First-principles data

- Ag1 In1 S1 Se1 (space group #9), positive charge carriers (holes): HSE06 with spin–orbit coupling Seebeck coefficient S at T = 300 K and doping concentration 1e+18 cm⁻³ 453 μV/K, Seebeck coefficient S at T = 300 K and doping concentration 1e+19 cm⁻³ 267 μV/K, Seebeck coefficient S at T = 300 K and doping concentration 1e+20 cm⁻³ 132 μV/K, Seebeck coefficient S at T = 300 K and doping concentration 1e+21 cm⁻³ 60 μV/K
- antifluorite K2PtCl6 (space group Fm-3m), electrons: r2SCAN with spin–orbit coupling Seebeck coefficient S at T = 300 K and doping concentration 1e+18 cm⁻³ -535 μV/K, Seebeck coefficient S at T = 300 K and doping concentration 1e+19 cm⁻³ -338 μV/K, Seebeck coefficient S at T = 300 K and doping concentration 1e+20 cm⁻³ -156 μV/K, Seebeck coefficient S at T = 300 K and doping concentration 1e+21 cm⁻³ -42 μV/K
- magnesium wolframate (space group #13), positive charge carriers (holes): HSE06 with spin–orbit coupling Seebeck coefficient S at T = 300 K and doping concentration 1e+18 cm⁻³ 608 μV/K, Seebeck coefficient S at T = 300 K and doping concentration 1e+19 cm⁻³ 411 μV/K, Seebeck coefficient S at T = 300 K and doping concentration 1e+20 cm⁻³ 224 μV/K, Seebeck coefficient S at T = 300 K and doping concentration 1e+21 cm⁻³ 104 μV/K
- stannic selenite (space group #14), positive charge carriers (holes): r2SCAN with spin–orbit coupling Seebeck coefficient S at T = 300 K and doping concentration 1e+18 cm⁻³ 661 μV/K, Seebeck coefficient S at T = 300 K and doping concentration 1e+19 cm⁻³ 463 μV/K, Seebeck coefficient S at T = 300 K and doping concentration 1e+20 cm⁻³ 266 μV/K, Seebeck coefficient S at T = 300 K and doping concentration 1e+21 cm⁻³ 91 μV/K
- LiAsF6 (space group R-3), electrons: HSE06 with spin–orbit coupling Seebeck coefficient S at T = 300 K and doping concentration 1e+18 cm⁻³ -506 μV/K, Seebeck coefficient S at T = 300 K and doping concentration 1e+19 cm⁻³ -310 μV/K, Seebeck coefficient S at T = 300 K and doping concentration 1e+20 cm⁻³ -133 μV/K, Seebeck coefficient S at T = 300 K and doping concentration 1e+21 cm⁻³ -35 μV/K
- Ag2 Hg1 S2 Sn1 Te2 (space group #5), electron carriers: r2SCAN with spin–orbit coupling (remark: The undoped crystal's own electrons and holes change the coefficient by 10 μV/K or more up to 10¹⁸ per cm³ at 600 K and up to 10¹⁹ at 900 K, and the second set's often at heavier doping and lower temperature too. Those values hang on the gap, and on giving electrons and holes the same relaxation time. r2SCAN usually makes a gap too narrow. HSE06 gives these bands a gap of 0.58 eV) Seebeck coefficient S at T = 300 K and doping concentration 1e+18 cm⁻³ -174 μV/K, Seebeck coefficient S at T = 300 K and doping concentration 1e+19 cm⁻³ -61 μV/K, Seebeck coefficient S at T = 300 K and doping concentration 1e+20 cm⁻³ -46 μV/K
- F6 Mg2 Zn1 (space group #58), positive charge carriers (holes): HSE06 with spin–orbit coupling (remark: The holes are so heavy that they may hop rather than move in bands, which the calculation assumes) Seebeck coefficient S at T = 300 K and doping concentration 1e+18 cm⁻³ 801 μV/K, Seebeck coefficient S at T = 300 K and doping concentration 1e+19 cm⁻³ 603 μV/K, Seebeck coefficient S at T = 300 K and doping concentration 1e+20 cm⁻³ 404 μV/K, Seebeck coefficient S at T = 300 K and doping concentration 1e+21 cm⁻³ 206 μV/K
- strontium phosphinate (space group #15), electron carriers: r2SCAN with spin–orbit coupling Seebeck coefficient S at T = 300 K and doping concentration 1e+18 cm⁻³ -632 μV/K, Seebeck coefficient S at T = 300 K and doping concentration 1e+19 cm⁻³ -434 μV/K, Seebeck coefficient S at T = 300 K and doping concentration 1e+20 cm⁻³ -243 μV/K, Seebeck coefficient S at T = 300 K and doping concentration 1e+21 cm⁻³ -92 μV/K
- potassium calcium trifluoride (space group #62), positive charge carriers (holes): HSE06 with spin–orbit coupling (remark: The holes are so heavy that they may hop rather than move in bands, which the calculation assumes) Seebeck coefficient S at T = 300 K and doping concentration 1e+18 cm⁻³ 874 μV/K, Seebeck coefficient S at T = 300 K and doping concentration 1e+19 cm⁻³ 676 μV/K, Seebeck coefficient S at T = 300 K and doping concentration 1e+20 cm⁻³ 478 μV/K, Seebeck coefficient S at T = 300 K and doping concentration 1e+21 cm⁻³ 280 μV/K
- S3 Sb1 Y1 (space group #11), positive charge carriers (holes): HSE06 with spin–orbit coupling Seebeck coefficient S at T = 300 K and doping concentration 1e+18 cm⁻³ 456 μV/K, Seebeck coefficient S at T = 300 K and doping concentration 1e+19 cm⁻³ 262 μV/K, Seebeck coefficient S at T = 300 K and doping concentration 1e+20 cm⁻³ 105 μV/K, Seebeck coefficient S at T = 300 K and doping concentration 1e+21 cm⁻³ 36 μV/K
- cesium tetrafluoroaurate(III) (space group #71), positive charge carriers (holes): HSE06 with spin–orbit coupling Seebeck coefficient S at T = 300 K and doping concentration 1e+18 cm⁻³ 675 μV/K, Seebeck coefficient S at T = 300 K and doping concentration 1e+19 cm⁻³ 477 μV/K, Seebeck coefficient S at T = 300 K and doping concentration 1e+20 cm⁻³ 278 μV/K, Seebeck coefficient S at T = 300 K and doping concentration 1e+21 cm⁻³ 85 μV/K
- CuAlSiSe4 (space group I-4), holes: r2SCAN with spin–orbit coupling Seebeck coefficient S at T = 300 K and doping concentration 1e+18 cm⁻³ 759 μV/K, Seebeck coefficient S at T = 300 K and doping concentration 1e+19 cm⁻³ 561 μV/K, Seebeck coefficient S at T = 300 K and doping concentration 1e+20 cm⁻³ 363 μV/K, Seebeck coefficient S at T = 300 K and doping concentration 1e+21 cm⁻³ 171 μV/K
- Be1 Na1 Sb1 (space group #194), positive charge carriers (holes): r2SCAN with spin–orbit coupling (remark: The undoped crystal's own electrons and holes change the coefficient by 10 μV/K or more up to 10¹⁸ per cm³ at 900 K, and the second set's often at heavier doping and lower temperature too. Those values hang on the gap, and on giving electrons and holes the same relaxation time. r2SCAN usually makes a gap too narrow. HSE06 gives these bands a gap of 1.27 eV) Seebeck coefficient S at T = 300 K and doping concentration 1e+18 cm⁻³ 417 μV/K, Seebeck coefficient S at T = 300 K and doping concentration 1e+19 cm⁻³ 227 μV/K, Seebeck coefficient S at T = 300 K and doping concentration 1e+20 cm⁻³ 85 μV/K, Seebeck coefficient S at T = 300 K and doping concentration 1e+21 cm⁻³ 28 μV/K
- S2 Se1 Sr3 (space group #164), electron carriers: HSE06 with spin–orbit coupling Seebeck coefficient S at T = 300 K and doping concentration 1e+18 cm⁻³ -491 μV/K, Seebeck coefficient S at T = 300 K and doping concentration 1e+19 cm⁻³ -296 μV/K, Seebeck coefficient S at T = 300 K and doping concentration 1e+20 cm⁻³ -121 μV/K, Seebeck coefficient S at T = 300 K and doping concentration 1e+21 cm⁻³ -31 μV/K
- Ni1 Ru1 Sb2 Zr2 (space group #122), electron carriers: HSE06 with spin–orbit coupling Seebeck coefficient S at T = 300 K and doping concentration 1e+18 cm⁻³ -496 μV/K, Seebeck coefficient S at T = 300 K and doping concentration 1e+19 cm⁻³ -301 μV/K, Seebeck coefficient S at T = 300 K and doping concentration 1e+20 cm⁻³ -128 μV/K, Seebeck coefficient S at T = 300 K and doping concentration 1e+21 cm⁻³ -35 μV/K
- ordered CdTe0.8S0.2 (space group #160), positive charge carriers (holes): r2SCAN with spin–orbit coupling (remark: The undoped crystal's own electrons and holes change the coefficient by 10 μV/K or more up to 10¹⁸ per cm³ at 600 K and up to 10¹⁹ at 900 K, and the second set's often at heavier doping and lower temperature too. Those values hang on the gap, and on giving electrons and holes the same relaxation time. r2SCAN usually makes a gap too narrow. HSE06 gives these bands a gap of 0.84 eV) Seebeck coefficient S at T = 300 K and doping concentration 1e+18 cm⁻³ 367 μV/K, Seebeck coefficient S at T = 300 K and doping concentration 1e+19 cm⁻³ 176 μV/K, Seebeck coefficient S at T = 300 K and doping concentration 1e+20 cm⁻³ 52 μV/K
- Ca1 In2 (space group #194), electron carriers: HSE06 with spin–orbit coupling Seebeck coefficient S at T = 300 K and doping concentration 1e+18 cm⁻³ -12 μV/K, Seebeck coefficient S at T = 300 K and doping concentration 1e+19 cm⁻³ -12 μV/K, Seebeck coefficient S at T = 300 K and doping concentration 1e+20 cm⁻³ -13 μV/K, Seebeck coefficient S at T = 300 K and doping concentration 1e+21 cm⁻³ -19 μV/K
- Bi2Sb2S3 (space group R-3m), holes: r2SCAN with spin–orbit coupling (remark: The undoped crystal's own electrons and holes change the coefficient by 10 μV/K or more up to 10¹⁸ per cm³ at 300 K, up to 10²⁰ at 600 K and up to 10²⁰ at 900 K, and the second set's often at heavier doping and lower temperature too. Those values, of which some even have their sign reversed, hang on the gap, and on giving electrons and holes the same relaxation time. r2SCAN usually makes a gap too narrow. HSE06 gives these bands a gap of 0.20 eV) Seebeck coefficient S at T = 300 K and doping concentration 1e+18 cm⁻³ 268 μV/K, Seebeck coefficient S at T = 300 K and doping concentration 1e+19 cm⁻³ 244 μV/K, Seebeck coefficient S at T = 300 K and doping concentration 1e+20 cm⁻³ 107 μV/K, Seebeck coefficient S at T = 300 K and doping concentration 1e+21 cm⁻³ 22 μV/K
- YSbF8 (space group P21/m), electrons: r2SCAN with spin–orbit coupling Seebeck coefficient S at T = 300 K and doping concentration 1e+18 cm⁻³ -484 μV/K, Seebeck coefficient S at T = 300 K and doping concentration 1e+19 cm⁻³ -289 μV/K, Seebeck coefficient S at T = 300 K and doping concentration 1e+20 cm⁻³ -117 μV/K, Seebeck coefficient S at T = 300 K and doping concentration 1e+21 cm⁻³ -31 μV/K
- lithium orthothioborate (space group #62), positive charge carriers (holes): r2SCAN with spin–orbit coupling Seebeck coefficient S at T = 300 K and doping concentration 1e+18 cm⁻³ 655 μV/K, Seebeck coefficient S at T = 300 K and doping concentration 1e+19 cm⁻³ 457 μV/K, Seebeck coefficient S at T = 300 K and doping concentration 1e+20 cm⁻³ 266 μV/K, Seebeck coefficient S at T = 300 K and doping concentration 1e+21 cm⁻³ 108 μV/K
- Ba3 O6 Sc2 (space group #139), positive charge carriers (holes): r2SCAN with spin–orbit coupling Seebeck coefficient S at T = 300 K and doping concentration 1e+18 cm⁻³ 586 μV/K, Seebeck coefficient S at T = 300 K and doping concentration 1e+19 cm⁻³ 388 μV/K, Seebeck coefficient S at T = 300 K and doping concentration 1e+20 cm⁻³ 198 μV/K, Seebeck coefficient S at T = 300 K and doping concentration 1e+21 cm⁻³ 78 μV/K
- Br1 Lu1 S1 (space group #59), positive charge carriers (holes): HSE06 with spin–orbit coupling Seebeck coefficient S at T = 300 K and doping concentration 1e+18 cm⁻³ 462 μV/K, Seebeck coefficient S at T = 300 K and doping concentration 1e+19 cm⁻³ 270 μV/K, Seebeck coefficient S at T = 300 K and doping concentration 1e+20 cm⁻³ 118 μV/K, Seebeck coefficient S at T = 300 K and doping concentration 1e+21 cm⁻³ 47 μV/K
- dilead trioxide (space group #14), electron carriers: HSE06 with spin–orbit coupling Seebeck coefficient S at T = 300 K and doping concentration 1e+18 cm⁻³ -597 μV/K, Seebeck coefficient S at T = 300 K and doping concentration 1e+19 cm⁻³ -399 μV/K, Seebeck coefficient S at T = 300 K and doping concentration 1e+20 cm⁻³ -207 μV/K, Seebeck coefficient S at T = 300 K and doping concentration 1e+21 cm⁻³ -51 μV/K
- STAS (Sr3Al3TaSi2O14), electron carriers: HSE06 with spin–orbit coupling Seebeck coefficient S at T = 300 K and doping concentration 1e+18 cm⁻³ -735 μV/K, Seebeck coefficient S at T = 300 K and doping concentration 1e+19 cm⁻³ -537 μV/K, Seebeck coefficient S at T = 300 K and doping concentration 1e+20 cm⁻³ -343 μV/K, Seebeck coefficient S at T = 300 K and doping concentration 1e+21 cm⁻³ -157 μV/K
- KZn4Sb3O12 (space group R3), holes: HSE06 with spin–orbit coupling (remark: The holes are so heavy that they may hop rather than move in bands, which the calculation assumes) Seebeck coefficient S at T = 300 K and doping concentration 1e+18 cm⁻³ 797 μV/K, Seebeck coefficient S at T = 300 K and doping concentration 1e+19 cm⁻³ 599 μV/K, Seebeck coefficient S at T = 300 K and doping concentration 1e+20 cm⁻³ 400 μV/K, Seebeck coefficient S at T = 300 K and doping concentration 1e+21 cm⁻³ 205 μV/K
- ordered CdSnAs0.5P1.5 (space group #5), positive charge carriers (holes): r2SCAN with spin–orbit coupling (remark: The undoped crystal's own electrons and holes change the coefficient by 10 μV/K or more up to 10¹⁸ per cm³ at 900 K, and the second set's often at heavier doping and lower temperature too. Those values hang on the gap, and on giving electrons and holes the same relaxation time. r2SCAN usually makes a gap too narrow. HSE06 gives these bands a gap of 0.99 eV) Seebeck coefficient S at T = 300 K and doping concentration 1e+18 cm⁻³ 422 μV/K, Seebeck coefficient S at T = 300 K and doping concentration 1e+19 cm⁻³ 249 μV/K, Seebeck coefficient S at T = 300 K and doping concentration 1e+20 cm⁻³ 126 μV/K, Seebeck coefficient S at T = 300 K and doping concentration 1e+21 cm⁻³ 48 μV/K
- β-lithium metastannate, positive charge carriers (holes): r2SCAN with spin–orbit coupling Seebeck coefficient S at T = 300 K and doping concentration 1e+18 cm⁻³ 792 μV/K, Seebeck coefficient S at T = 300 K and doping concentration 1e+19 cm⁻³ 594 μV/K, Seebeck coefficient S at T = 300 K and doping concentration 1e+20 cm⁻³ 396 μV/K, Seebeck coefficient S at T = 300 K and doping concentration 1e+21 cm⁻³ 204 μV/K
- ordered CdTe0.5S0.5 (space group #122), electron carriers: r2SCAN with spin–orbit coupling Seebeck coefficient S at T = 300 K and doping concentration 1e+18 cm⁻³ -224 μV/K, Seebeck coefficient S at T = 300 K and doping concentration 1e+19 cm⁻³ -77 μV/K, Seebeck coefficient S at T = 300 K and doping concentration 1e+20 cm⁻³ -22 μV/K
- In1 N1 Ni3 (space group #221), electron carriers: r2SCAN with spin–orbit coupling (remark: The undoped crystal's own electrons and holes change the coefficient by 10 μV/K or more up to 10²¹ per cm³ at 300 K, up to 10²¹ at 600 K and up to 10²¹ at 900 K, and the second set's often at heavier doping and lower temperature too. Those values, of which some even have their sign reversed, hang on the overlap, and on giving electrons and holes the same relaxation time. r2SCAN can close a real gap. HSE06 gives these bands no gap) Seebeck coefficient S at T = 300 K and doping concentration 1e+18 cm⁻³ 8 μV/K, Seebeck coefficient S at T = 300 K and doping concentration 1e+19 cm⁻³ 8 μV/K, Seebeck coefficient S at T = 300 K and doping concentration 1e+20 cm⁻³ 8 μV/K, Seebeck coefficient S at T = 300 K and doping concentration 1e+21 cm⁻³ 7 μV/K
- Al1 Se1 Si1 (space group #166), positive charge carriers (holes): HSE06 with spin–orbit coupling Seebeck coefficient S at T = 300 K and doping concentration 1e+18 cm⁻³ 472 μV/K, Seebeck coefficient S at T = 300 K and doping concentration 1e+19 cm⁻³ 277 μV/K, Seebeck coefficient S at T = 300 K and doping concentration 1e+20 cm⁻³ 105 μV/K, Seebeck coefficient S at T = 300 K and doping concentration 1e+21 cm⁻³ 37 μV/K
- AgAlTeSe (space group I212121), holes: r2SCAN with spin–orbit coupling Seebeck coefficient S at T = 300 K and doping concentration 1e+18 cm⁻³ 480 μV/K, Seebeck coefficient S at T = 300 K and doping concentration 1e+19 cm⁻³ 296 μV/K, Seebeck coefficient S at T = 300 K and doping concentration 1e+20 cm⁻³ 163 μV/K, Seebeck coefficient S at T = 300 K and doping concentration 1e+21 cm⁻³ 85 μV/K
- Cu1 K1 Se3 Zr1 (space group #63), positive charge carriers (holes): r2SCAN with spin–orbit coupling (remark: The undoped crystal's own electrons and holes change the coefficient by 10 μV/K or more up to 10¹⁹ per cm³ at 600 K and up to 10¹⁹ at 900 K, and the second set's often at heavier doping and lower temperature too. Those values hang on the gap, and on giving electrons and holes the same relaxation time. r2SCAN usually makes a gap too narrow. HSE06 gives these bands a gap of 0.96 eV) Seebeck coefficient S at T = 300 K and doping concentration 1e+18 cm⁻³ 473 μV/K, Seebeck coefficient S at T = 300 K and doping concentration 1e+19 cm⁻³ 279 μV/K, Seebeck coefficient S at T = 300 K and doping concentration 1e+20 cm⁻³ 107 μV/K, Seebeck coefficient S at T = 300 K and doping concentration 1e+21 cm⁻³ 30 μV/K